First-principles data

| formula | space group | method | conduction-band density of states effective mass [m0] | density of states effective mass of holes m$_{dh}$ [m0] |
|---|---|---|---|---|
| AlAsO$_{4}$ | No. 82 | r²SCAN, without spin-orbit coupling, at 300 K | 0.56 | 27.59 |